Ge2(BO3)I [P321] by r2SCAN+rVV10 -> volume of the conventional unit cell (Z = 1) 125.5 Å³, volume per atom 17.93 Å³
Sc4HfNi5 [P4/mmm] by GGA-PBEsol -> volume of the conventional unit cell (Z = 1) 153.6 Å³
Bi2YS4Cl [C2/m] by PET-OMAD-S (machine-learned potential) -> volume of the conventional unit cell 376.3 Å³, number of atoms in the cell 16
InAlSe3 [C2/m] by r2SCAN+rVV10 -> volume of the conventional unit cell (20 atoms) 530.6 Å³
Ga2AlAs2P [F222] by SevenNet-0 (machine-learned potential) -> volume of the conventional unit cell (24 atoms) 441.7 Å³
cesium metaphosphate [Immm] by HSE -> volume of the conventional unit cell 457.7 Å³, number of formula units Z 4
half-Heusler ZrCoBi by r²SCAN -> volume of the conventional unit cell 236.5 Å³, number of formula units Z 4, volume per atom 19.71 Å³
C14H14O3 [P2_1] by r2SCAN+rVV10 -> volume of the conventional unit cell 561.7 Å³, number of formula units Z 2